DFT results

Task: estimate the r²SCAN+rVV10 result for the Pd7Se4(100)/Ag(111) interface.
Answer: work of separation 1.88 J m⁻² and shortest nearest-neighbor distance across the interface 2.57 angstrom